DFT results

1. zirconium niobium gallium carbide (ZrNb3Ga2C2) in P3m1, Nb/Zr site exchange, charge: 0: r2SCAN formation energy of a pair of neighbouring anti-site defects -0.17 eV
2. barium titanium phosphide (Ba4TiP4) in P-43n: r2SCAN+rVV10 ω_max 395 cm-1, maximum longitudinal phonon frequency at the Gamma point 395 cm-1, phonon band center 155 cm-1, Debye temperature from the mean phonon frequency 298 K, largest phonon DOS gap 124 cm-1, ZPVE 28.9 meV/atom
3. Ag4S2F in Cmcm: r2SCAN abs. cross section per particle volume (small sphere in water, 400–700 nm) 9.5 μm²/μm³, abs. cross section per particle volume (small sphere in water, 700–1350 nm) 15 μm²/μm³
4. Cs2TeBr4I2 in I4/mmm: HSE06 (remark: without LO-TO splitting) maximum zone-center phonon frequency (no LO-TO splitting) 184 cm-1
5. rubidium potassium indium bromide (Rb3KIn2Br6) in C2/m: r2SCAN+rVV10 calculated electronic band gap 3.1 eV
6. hexagonal LaGa2(10-11)/β-SiB3(010) interface: r2SCAN+rVV10 shortest nearest-neighbour distance across the interface 2.20 Å, interface dipole -1.54 eV
7. mercury beryllium telluride (Hg3BeTe4) in I-42m: HSE06 + SOC ratio of electrical conductivity to relaxation time at 300 K without doping 5.9e-06 ×10¹⁸ per Ω m s, ratio of electrical conductivity to relaxation time at 600 K without doping 0.0067 ×10¹⁸ per Ω m s, ratio of electrical conductivity to relaxation time at 900 K without doping 0.087 ×10¹⁸ per Ω m s
8. cesium iron selenide (CsFe2Se3) in Cmcm: r2SCAN T_MFA 1740 K, Curie–Weiss temperature -1200 K, bandwidth of the spin-wave dispersion 273 meV, spin-wave velocity v_sw (maximum) 84 km/s
9. barium magnesium oxide (Ba2MgO3) in C2/c: r2SCAN m_e* 1.40 mₑ
10. C9H13Cl2N3O4PtS in P-1: r2SCAN+rVV10 E_form -0.3 eV/atom
11. lutetium tungsten oxide (Lu2WO6) in P212121, F substituting for O (F(O)), on the 4a site, fractional coordinates 0.09, 0.84, 0.03: r2SCAN with HSE06 band edges (remark: further charges may be stable) ZPL (h⁺ capture at q = 0) 4.03 eV, relaxation energy for hole capture in charge state 0 0.97 eV, ⟨ħω⟩ (h⁺ capture, initial q = 0) 79 meV, lower bound on the HR factor for hole capture at charge 0 12.3, classical NMP hole-capture barrier (initial charge state 0) 2.41 eV, emission peak energy for radiative hole capture in charge state 0 3.06 eV
12. La2ScTiO6 in P21/c, (010) surface, 5.7 Å film: HSE06 surface ionization energy 3.4 eV
13. Ba5Bi2OTe in P4/mmm, holes: r2SCAN + SOC (remark: The undoped crystal's own electrons and holes change the coefficient by 10 μV/K or more up to 10¹⁸ per cm³ at 600 K and up to 10¹⁹ at 900 K, and the second set's often at heavier doping and lower temperature too. Those values hang on the gap, and on giving electrons and holes the same relaxation time. r2SCAN usually makes a gap too narrow) Seebeck coefficient α for a doping density of 1e+18/cm³ at 300 K 326 μV/K, Seebeck coefficient α for a doping density of 1e+19/cm³ at 300 K 148 μV/K, Seebeck coefficient α for a doping density of 1e+20/cm³ at 300 K 28 μV/K
14. lithium iridium oxide (LiIr2O6) in P42/mnm, double counting: following, bands: pbesol, kelvin: 600: PBEsol+DMFT at 600 K share of the density of states projected onto magnetic ions at the poorer gap edge in dynamical mean-field theory (0 if there is no gap or a wide band sets it) 0.00 %
15. yttrium gallium nitride (Y4Ga2N) in I4/mmm: LDA E_form -1.0 eV/atom
16. I-42m Cu2ZnSiTe4(110) on Pm-3m Ca3SnO(110): r2SCAN+rVV10 work of separation (WoS) 1.26 J/m², shortest nearest-neighbour distance across the interface 2.50 Å, interface dipole 2.80 eV
17. iridium fluoride (IrF5) in C2/c, (110) facet, terminated by F over F and F: r2SCAN+rVV10 sphere-integrated magnetisation of the outermost iridium atoms 0.83 μ_B
18. C12H8AgN3O3S in P-1: r2SCAN+rVV10 principal EFG component V_zz at the Ag site -17.1 ×10²¹ V/m², Ag quadrupolar asymmetry parameter η_Q 0.35, principal EFG component V_zz at the S site 16.4 ×10²¹ V/m², S quadrupolar asymmetry parameter η_Q 0.62, magnitude of the S quadrupole coupling constant 27.6 MHz, max. NQR freq. (S) 14.7 MHz
19. C4H14F5InN2 in Ibam: r2SCAN+rVV10 (remark: without LO-TO splitting) maximum zone-center phonon frequency (no LO-TO splitting) 3490 cm-1
20. ZnGa4Sn in P6/mmm: r2SCAN optical dielectric constant (real part, 633 nm) -50, absorptive part ε_2 of the complex permittivity for 633 nm light 19
21. hafnium titanium oxide (Hf3TiO8) in I-42m, Al substituting for Ti (Al(Ti)), defect formation energy minimized over growth conditions: r2SCAN with HSE06 band edges (remark: further charges may be stable) defect formation energy at the valence band maximum (q = +3) -1.08 eV, defect formation energy at the valence band maximum (q = +2) -0.19 eV, defect formation energy at the valence band maximum (q = +1) 0.69 eV, defect formation energy at the valence band maximum (q = -1) 2.52 eV
22. Sc2Mn3Co intermetallic in P63/mmc, (0001) facet, non-spin-polarized: PBEsol vacuum work function 2.9 eV
23. ZnSiF6 in P-31c: r2SCAN principal EFG component V_zz at the F site 14.8 ×10²¹ V/m², F quadrupolar asymmetry parameter η_Q 0.21
24. Pm-3m YbHg(100) on I-42m Cu2ZnGeS4(001): r2SCAN+rVV10 (remark: this method failed a lab check: work of separation) work of separation (WoS) 2.44 J/m²